{"compound": "PtGa2Se4", "space_group": "P2/m", "method": "r2SCAN+rVV10", "magnetic moment [μB/formula unit]": 0.00}
{"compound": "cesium tetrachlorocuprate (Cs₂CuCl₄)", "space_group": "#139", "method": "PBE", "remark": "another spin order may be lower", "total spin moment per formula unit [μB]": 0.63}